Calculated properties

pyrite-type CdSe₂ [Pa3̄], temperature: 600, bands: hse06, doping: 19 by Boltzmann transport with scattering in proportion to the density of states (r²SCAN's bands fitted to HSE06's, with spin-orbit coupling) => Seebeck coefficient at 600 K and an electron concentration of 10¹⁹ cm⁻³ (scattering rate proportional to the DOS) -408 uV/K, p-type Seebeck coefficient S (10¹⁹ cm⁻³, 600 K, DOS-proportional scattering) 369 uV/K